BaPdPO6 (P312) was studied in SevenNet-0 (machine-learned potential), where its conventional cell volume equals 125.9 Å³ and its number of atoms in the cell equals 9. VBiO4 (No. 9) was studied in DFT (PBE), where its unit-cell volume (Z = 4) equals 335.5 Å³. InAlO3 (R3m) was studied in DFT (PBE), where its unit cell volume (hexagonal axes) equals 162.1 Å³ and its number of atoms in the cell equals 15. Ni4Y4Si7 (No. 63) was studied in r2SCAN meta-GGA, where its unit-cell volume equals 987.6 Å³, its number of atoms in the cell equals 60 and its volume per atom equals 16.46 Å³. Within r2SCAN meta-GGA, In8MgCa2 (No. 123) is found to have a conventional cell volume (Z = 1) of 287.3 Å³. Within LAK, β-AgI (P63mc) is found to have a cell volume V (4 atoms) of 153.0 Å³ and a volume per atom of 38.25 Å³. Within SevenNet-l3i5 (machine-learned potential), AlGaIn2O6 (No. 8) is found to have a volume of the unit cell (20 atoms) of 247.7 Å³ and a volume per atom of 12.38 Å³. Within r2SCAN meta-GGA, half-Heusler FeTiSb is found to have a unit cell volume of 215.8 Å³ and a number of atoms in the cell of 12. MgCo7 (Fm-3m) was studied in r2SCAN meta-GGA, where its cell volume V (32 atoms) equals 366.4 Å³. Within DFT-LDA, B6P2AsSb3 (No. 156) is found to have a unit cell volume of 177.5 Å³ and a number of formula units Z of 1. CuSbS2 (No. 62) was studied in PET-MAD-S 1.6 (machine-learned potential), where its volume of the unit cell equals 334.9 Å³, its number of formula units Z equals 4 and its volume per atom equals 20.93 Å³. Ti2TaGe6 (C222) was studied in r2SCAN meta-GGA, where its cell volume equals 285.0 Å³, its number of formula units Z equals 2 and its volume per atom equals 15.83 Å³. Bi2Cs2O5 (No. 1) was studied in MACE-MPA-0 (machine-learned potential), where its unit-cell volume equals 218.9 Å³ and its number of formula units Z equals 1. Within SevenNet-0 (machine-learned potential), NaPt3C (P6/mmm) is found to have a unit cell volume (10 atoms) of 150.2 Å³. antifluorite Na2Te was studied in r²SCAN+rVV10, where its cell volume (12 atoms) equals 378.0 Å³ and its volume per atom equals 31.50 Å³. Within r2SCAN meta-GGA, Cd2TeS (No. 26) is found to have a volume of the conventional unit cell of 479.8 Å³ and a number of formula units Z of 4.